Simulation summary

DFT-PBEsol predicts that ScAgF4 in P21/c has a unit-cell volume (Z = 2) of 173.3 Å³. vdW-DF2 predicts that Ca2HfZrP4 in P2/m has a unit-cell volume of 178.3 Å³, a number of formula units Z of 1 and a volume per atom of 22.29 Å³. DFT (r2SCAN) gives CdFr$_{2}$H$_{4}$ in I4/mmm a unit-cell volume of 300.6 Å³, a number of atoms in the cell of 14 and a volume per atom of 21.47 Å³. DFT (LDA) gives CaSr5As4 in P-3m1 a unit-cell volume of 298.0 Å³ and a number of atoms in the cell of 10. r2SCAN+rVV10 predicts that CeAgKBr$_{6}$ in P$\bar{3}$1c has a unit-cell volume (Z = 2) of 624.2 Å³. MACE-MPA-0 (machine-learned potential) gives Tl$_{2}$SeCl$_{2}$Br$_{4}$ in I4/m a unit-cell volume (Z = 2) of 599.5 Å³. r2SCAN+rVV10 gives IrI₂Cl in C2/m a unit-cell volume (Z = 4) of 489.6 Å³ and a volume per atom of 30.60 Å³. DFT (r2SCAN) predicts that BiGa$_{2}$SbO$_{8}$ in Cmmm has a unit-cell volume of 269.6 Å³ and a number of formula units Z of 2. r2SCAN+rVV10 predicts that PrCsTeBr$_{2}$ in Cmcm has a unit-cell volume of 770.0 Å³ and a number of atoms in the cell of 20. DFT (r2SCAN) gives Ni$_{13}$Nd$_{3}$B$_{2}$ in P6/mmm a unit-cell volume of 234.0 Å³, a number of atoms in the cell of 18 and a volume per atom of 13.00 Å³. PET-OMAD-S (machine-learned potential) predicts that Mo$_{2}$LaGe$_{2}$C in P4/mmm has a unit-cell volume (6 atoms) of 99.70 Å³. DFT (r2SCAN) predicts that RaSrSnO4 in C2/m has a unit-cell volume of 453.3 Å³, a number of atoms in the cell of 28 and a volume per atom of 16.19 Å³. DFT-PBEsol predicts that Pt$_{2}$SrSi in P6$_{2}$22 has a unit-cell volume (Z = 3) of 238.3 Å³. r2SCAN+rVV10 gives ZnTiN$_{2}$ (zinc titanium nitride) in P2$_{1}$ a unit-cell volume of 190.6 Å³, a number of atoms in the cell of 16 and a volume per atom of 11.91 Å³. revTPSS gives MoWN$_{2}$ in Pmm2 a unit-cell volume of 40.52 Å³, a number of atoms in the cell of 4 and a volume per atom of 10.13 Å³. optB88-vdW gives IrGe in P2$_{1}$3 a unit-cell volume (Z = 4) of 122.5 Å³ and a volume per atom of 15.31 Å³.